First-principles data

Ti-Pb compound Ti₅Pb₃ (#193), +2.4% uniaxial deformation along [0001]
functional: LDA
computed energy gap: 0.0 eV

YTeBr (P4/nmm)
functional: vdW-DF-C09
computed energy gap: 0.7 eV

AlB₄N₂P₃ (#160)
functional: HSE06
computed energy gap: 0.0 eV

ordered AlSb₀.₈₇₅As₀.₁₂₅ (#42)
functional: HSE06
computed energy gap: 1.7 eV

Nb-Co-Rh compound Nb₁₀CoRh (#12), under biaxial strain of +1.5% in the (100) plane
functional: HSE06
computed energy gap: 0.0 eV

TiPt2Al (Fm-3m)
functional: HSEsol
computed energy gap: 0.0 eV

CuNb2Te4 (Pm)
functional: r²SCAN
computed energy gap: 0.0 eV

C₁₄H₁₈Cu₂N₂O₁₄ (#2)
functional: HSE06
computed energy gap: 3.7 eV

Sr₂InSbP (#11)
functional: r2SCAN+rVV10
computed energy gap: 0.0 eV

BaSrCaSnO (#47), (3+3) SL
functional: GGA-PBEsol
computed energy gap: 0.0 eV

LaSeS (#129)
functional: HSE06
computed energy gap: 0.0 eV

titanium orthosilicate (TiSiO₄) (#65), under +1.5% shear between [010] and [001]
functional: r²SCAN
computed energy gap: 1.5 eV

La4Ti2W7O27 (P-3)
functional: r²SCAN
computed energy gap: 0.0 eV

hafnium aluminum sulfide HfAlS (#129)
functional: HSE06
computed energy gap: 0.0 eV

CsAgSeBr6 (P312)
functional: r2SCAN+rVV10
computed energy gap: 1.7 eV

C₁₆H₂₀CuN₄O₆ (#2)
functional: HSE06
computed energy gap: 3.5 eV